Calculated properties

Q: What does harmonic phonons in HSE06 (as a correction to r2SCAN's) give for MgV2SiO8 in I-42d (element: V)?
A: The HSE06 frequency of the softest zone-centre optic mode (negative when imaginary) is -12 cm-1, the highest Γ-point phonon frequency without LO-TO splitting (HSE06) is 1130 cm-1, the lowest phonon frequency at cell-doubling wavevectors (HSE06, negative if imaginary) is -22 cm-1, the HSE06 most negative phonon frequency (0 if no imaginary modes) is -22 cm-1 and the phonon ω_max (HSE06) is 1148 cm-1.